Computed values

Task: estimate the r²SCAN+rVV10 result for K2Te3 in Pnma.
Answer: rms atomic displacement of potassium per Cartesian direction at 0 K 0.070 Å and rms atomic displacement of tellurium per Cartesian direction at 0 K 0.047 Å

Task: estimate the r²SCAN+U result for nickel pyrovanadate (Ni2V2O7) in P21/c.
Answer: rms atomic displacement of nickel per Cartesian direction at 0 K 0.040 Å, rms atomic displacement of vanadium per Cartesian direction at 0 K 0.037 Å and rms atomic displacement of oxygen per Cartesian direction at 0 K 0.057 Å

Task: estimate the r²SCAN+U result for CoAl4B2O10 in P21/c.
Answer: rms atomic displacement of cobalt per Cartesian direction at 0 K 0.038 Å, rms atomic displacement of aluminum per Cartesian direction at 0 K 0.042 Å, rms atomic displacement of boron per Cartesian direction at 0 K 0.048 Å and rms atomic displacement of oxygen per Cartesian direction at 0 K 0.048 Å

Task: estimate the r²SCAN+rVV10 result for Ba3LaInSe6 in R-3c.
Answer: rms atomic displacement of barium per Cartesian direction at 0 K 0.041 Å, rms atomic displacement of lanthanum per Cartesian direction at 0 K 0.037 Å, rms atomic displacement of indium per Cartesian direction at 0 K 0.040 Å and rms atomic displacement of selenium per Cartesian direction at 0 K 0.045 Å

Task: estimate the DFT-r2SCAN result for La2MgPtO6 in R-3.
Answer: rms atomic displacement of lanthanum per Cartesian direction at 0 K 0.035 Å, rms atomic displacement of magnesium per Cartesian direction at 0 K 0.047 Å, rms atomic displacement of platinum per Cartesian direction at 0 K 0.025 Å and rms atomic displacement of oxygen per Cartesian direction at 0 K 0.060 Å

Q: What does r²SCAN+rVV10 give for Bi2Hg3S2Cl8 in C2/m?
A: The rms atomic displacement of bismuth per Cartesian direction at 0 K is 0.038 Å, the rms atomic displacement of mercury per Cartesian direction at 0 K is 0.043 Å, the rms atomic displacement of sulfur per Cartesian direction at 0 K is 0.052 Å and the rms atomic displacement of chlorine per Cartesian direction at 0 K is 0.065 Å.

Q: What does DFT-r2SCAN give for beta-tantalum in P-421m?
A: The rms atomic displacement of tantalum per Cartesian direction at 0 K is 0.029 Å.